compound & space group & system & measured & method & remark & result \\
\hline
CdAsCl & P21/m & - & - & r2SCAN+rVV10 & - & effective mass of electrons in the layer plane 0.23 mₑ; electron density-of-states effective mass 0.43 mₑ; conduction-band effective DOS at room temperature 7.1e+18 per cm³; CB1–CB2 separation 1.09 eV; effective mass of a hole (m*_h) 0.66 mₑ; m_h* (∥ layers) 0.66 mₑ \\
Y3IrPtIn3 & P-6, No. 174 & - & - & DFT-r2SCAN & - & bulk modulus B 89 GPa \\
K2HgSnTe2Se2 & Fmm2, No. 42 & - & - & r2SCAN+rVV10 & - & average volume per atom 31.2 A^3/atom \\
NaCuC2 & P4/mmm, No. 123 & (110) face, 13.1 Å film & - & DFT-HSE06 & - & calculated direct band gap 2.425 eV \\
BaAu2 & P6/mmm, No. 191 & - & - & PET-OMat-S (machine-learned potential) & - & elastic tensor component C44 18.18 GPa; Poisson's ratio ν_H in the Hill approximation 0.343; aggregate compressional wave velocity V_P 2.540 km s⁻¹; transverse elastic wave velocity in the polycrystal 1.242 km s⁻¹; Debye temperature derived from elastic moduli 134.7 K \\
Ag2NpO2(PO4)2 & C2/m, No. 12 & - & - & DFT-r2SCAN & - & energy above the convex hull 0.0 meV/atom; atomisation energy per atom 4.99 eV atom⁻¹; crystal density 5.28 g/cm³; formation enthalpy with spin-orbit coupling -1.982 eV atom⁻¹ \\
CuAu3 & I4/mmm, No. 139 & - & - & DFT-r2SCAN & - & imaginary part of the interband dielectric function at 3 eV 7.9; imaginary part of the interband dielectric function at 5 eV 4.6 \\
CoSCl & Pmmn, No. 59 & - & - & r2SCAN+rVV10 & - & magnetic moment per atom 0.00 Bohr magnetons per atom \\
KNaIn2O4 & R-3m & - & - & DFT-r2SCAN & - & magnetic moment per atom 0.00 Bohr magnetons per atom \\
Mg3ZnAl3 & P63/m & Sn substituting for Al, 1 in 12 & - & DFT-HSE06 & doubtful: it includes the strain energy of another functional's geometry & ΔE_sub 0.29 eV \\
painite (CaAl9ZrO15(BO3)) & - & - & density = 4.01 g/cm³ (painite, printed as specific gravity) & DFT-r2SCAN & - & energy above the convex hull 0.0 meV/atom; atomisation energy per atom 6.57 eV atom⁻¹; crystal density 4.01 g/cm³ \\
Rh2PtSb & P4/mmm, No. 123 & - & - & DFT-r2SCAN & - & ⟨ε_2^inter⟩ (800–2500 nm) 24 \\
germanium-III & - & - & - & DFT-r2SCAN & - & single-axis rms displacement u_rms (Ge, 0 K) 0.042 angstrom \\
LaMg2Au4In & R-3m & - & - & DFT-r2SCAN & - & size of the Mg NMR quadrupolar coupling C_Q 8.21 MHz; highest ν_NQR(Mg) 2.46 MHz; principal component of the electric field gradient at the indium site 1.16 ×10²¹ V/m²; EFG asymmetry (In) 0.00; size of the In NMR quadrupolar coupling C_Q 21.7 MHz; highest ν_NQR(In) 3.61 MHz \\
MnPt6Zn5 & Cmmm, No. 65 & - & - & DFT-r2SCAN & - & mean Bader charge on manganese atoms 1.04 e; mean Bader charge on platinum atoms -0.72 e; mean Bader charge on zinc atoms 0.65 e \\
Zn3BeSe4 & I-42m, No. 121 & Zn-site vanadium, site 4d at 0 0.5 0.25, in the growth that favours it most & - & r2SCAN with HSE06 band edges & - & E_form (E_F at midgap) 1.24 eV \\